Calculated properties

When YAu2Si2 (I4/mmm) is calculated with PBEsol, the unit cell volume (Z = 2) is 180.0 Å³.
We ran PET-MAD-S 1.6 (machine-learned potential) on Hf2S (P63/mmc) and found that its unit cell volume (Z = 2) is 116.5 Å³.